First-principles data

Compound; Space group; Theory; Result
BaHfS3; No. 148; r2SCAN+rVV10; unit cell volume (hexagonal axes, 30 atoms) 791.1 Å³
Ti2NbSn; No. 40; PET-OMat-S (machine-learned potential); "unit cell volume 293.9 Å³; number of atoms in the cell 16"
Ti3ZnAlIn; I4/mmm; SevenNet-l3i5 (machine-learned potential); "unit cell volume 407.0 Å³; number of formula units Z 4; volume per atom 16.96 Å³"
In2GaAs2Sb; No. 44; PET-OMat-S+D3(BJ) (machine-learned potential); "unit cell volume (12 atoms) 342.9 Å³; volume per atom 28.58 Å³"
AlBNP; No. 187; PET-OMat-S+D3(BJ) (machine-learned potential); cell volume V (Z = 1) 56.18 Å³
hcp Sc; No. 194; DFT-PBE; cell volume (2 atoms) 49.14 Å³
CaMgZn; No. 189; DFT (r2SCAN); volume of the unit cell (Z = 3) 219.8 Å³
Sc2GaAl2N5; R-3m; DFT (LDA); "unit cell volume (hexagonal axes) 283.5 Å³; number of atoms in the cell 30"